Computed values

PBEsol run on monoclinic Nb₂Mg₃Se₈ (space group C2/m, monoclinic) finished: ΔE_f = -0.8 eV/atom
HSE12 run on tetragonal CaH₂ (space group P4₂/mnm, tetragonal) finished: calculated VBM–CBM gap = 4.4 eV
PBEsol run on tetragonal Al₄P₂AsSb (space group P4̄2m, tetragonal) finished: calculated VBM–CBM gap = 0.5 eV
r2SCAN+rVV10 run on tetragonal CdZnTe₂(001) [zincblende (100)]/cubic ZnTe(100) stack, lattice match 2 (remark: not checked against measurements) finished: E_v(CdZnTe₂) - E_v(ZnTe) = -0.05 eV, E_c(CdZnTe₂) - E_c(ZnTe) = -0.51 eV